At the r2SCAN meta-GGA level, orthorhombic Nb$_2$AlGeSb$_2$ [Amm2, No. 38] shows a magnetic moment of 0.00 μB per formula unit. At the r2SCAN+rVV10 level, tetragonal zinc iodide [I$\bar{4}$2d, No. 122] shows a magnetic moment of 0.00 μB per formula unit. At the r2SCAN meta-GGA level, rhombohedral NaCa$_2$N [R3m, No. 160] shows a magnetic moment of 0.00 μB per formula unit. According to DFT-LDA, hexagonal Ta$_3$V$_2$Si$_3$B [P6$_3$/mcm, No. 193] has a magnetic moment of 0.00 μB per formula unit. At the r2SCAN meta-GGA level, tetragonal SrAu$_2$Sn$_2$ [P4/nmm, No. 129] shows a magnetic moment of 0.00 μB per formula unit. At the r2SCAN+U level, Ni6RhO8 [Fm-3m] shows a magnetic moment of 1.00 μB per formula unit. At the WC level, tetragonal TaCrIr$_6$ [P4/mmm, No. 123] (remark: another spin order may be lower) shows a magnetic moment of 1.30 μB per formula unit. According to r2SCAN meta-GGA, cubic Sc$_2$RhGa [Fm$\bar{3}$m, No. 225] has a magnetic moment of 0.00 μB per formula unit. At the r2SCAN meta-GGA level, Ca7MnHf6N14 [R-3] (remark: the magnetic order is undecided) shows a magnetic moment of 3.00 μB per formula unit. At the r2SCAN meta-GGA level, triclinic TaTe$_2$Br$_6$ [P$\bar{1}$, No. 2] shows a magnetic moment of 0.00 μB per formula unit. According to r2SCAN meta-GGA, monoclinic Li$_6$Sb$_4$S$_9$ [C2/m, No. 12] has a magnetic moment of 0.00 μB per formula unit. At the r2SCAN+rVV10 level, cubic copper(I) tetracyanoborate [P$\bar{4}$3m, No. 215] shows a magnetic moment of 0.00 μB per formula unit. According to PBE+U, tetragonal Eu$_2$Pt$_2$Sn [P4/mbm, No. 127] (remark: another spin order may be lower) has a magnetic moment of 14.16 μB per formula unit. At the r2SCAN+rVV10 level, orthorhombic BaLaAuS$_3$ [Cmcm, No. 63] shows a magnetic moment of 0.00 μB per formula unit. According to r2SCAN meta-GGA, Cs2Sn2O3 [I213] has a magnetic moment of 0.00 μB per formula unit. According to revPBE, monoclinic KYbSiS$_4$ [P2$_1$, No. 4] (remark: in its own antiferromagnetic order) has a magnetic moment of 0.00 μB per formula unit. At the r2SCAN+rVV10 level, trigonal Cs$_2$Ce$_2$Se$_3$S [P3m1, No. 156] shows a magnetic moment of 0.00 μB per formula unit. At the HSE06 hybrid DFT level, RbMgP [P4/nmm] shows a magnetic moment of 0.00 μB per formula unit. According to r2SCAN+rVV10, CuSnOF7 [P21/c] (remark: the magnetic order is undecided) has a magnetic moment of 0.79 μB per formula unit. According to revPBE+D3, orthorhombic octasulfur monoxide [Cmc2$_1$, No. 36] has a magnetic moment of 0.00 μB per formula unit. According to r2SCAN+SOC, cubic Ba$_2$RuAlO$_6$ [Fm$\bar{3}$m, No. 225] (remark: not the ground state) has a magnetic moment of 2.99 μB per formula unit. At the r2SCAN+rVV10 level, trigonal Tl$_2$Bi$_2$SnS$_6$ [P$\bar{3}$1m, No. 162] shows a magnetic moment of 0.00 μB per formula unit. According to DFT (PBEsol), monoclinic RuNiCo$_4$ [C2/m, No. 12] (remark: another spin order may be lower) has a magnetic moment of 7.89 μB per formula unit. According to r2SCAN meta-GGA, AgZnAlO3 [R3m] has a magnetic moment of 0.00 μB per formula unit.